## Ta3C2 [#160]
DFT (r2SCAN) results
shear modulus: 142 GPa
Young's modulus: 365 GPa

## Rh5Fe2Ge [#55]
DFT (r2SCAN) results
formation energy: -0.30 eV/atom